Simulation summary

Sc4IrIn3 (P4/mmm) by DFT (PBEsol) → cell volume V 162.2 Å³, number of atoms in the cell 8
SnPb2Se2Te (I4/mmm) by DFT (PBE) → cell volume V 376.4 Å³, number of formula units Z 2
PbTiMg2 (C2/m) by OFR2 → cell volume V (Z = 2) 160.7 Å³
Ta2C (Pnma) by DFT (PBEsol) → cell volume V 163.0 Å³, number of formula units Z 4
Sn2MoWO10 (Pm) by r²SCAN+SOC → cell volume V 222.0 Å³, number of formula units Z 1
SnIn2Lu (P4/mmm) by r2SCAN meta-GGA → cell volume V 96.96 Å³, number of atoms in the cell 4
AlNi4PdP (P4/mmm) by r2SCAN meta-GGA → cell volume V 83.19 Å³, number of formula units Z 1, volume per atom 11.88 Å³
CuNi5Sb2 (R-3m) by r²SCAN+rVV10 → cell volume V (hexagonal axes, 24 atoms) 303.7 Å³
Al2Pt9Sb (P4/mmm) by r2SCAN meta-GGA → cell volume V 184.1 Å³, number of atoms in the cell 12
ordered GaAs0.75Sb0.25 (Cm) by SevenNet-l3i5+D3(BJ) (machine-learned potential) → cell volume V 775.6 Å³, number of atoms in the cell 32
Pb2ZnMgAs4 (I-4) by vdW-DF2 → cell volume V 504.7 Å³, number of formula units Z 2, volume per atom 31.54 Å³
Pd14MnMg (P4/mmm) by r2SCAN meta-GGA → cell volume V 239.4 Å³, number of atoms in the cell 16